Calculated properties

Compound	Symmetry	Theory	Volume of the unit cell [Å³]	Number of formula units Z
CeCoIn5	P4/mmm	optB86b-vdW	158.1	1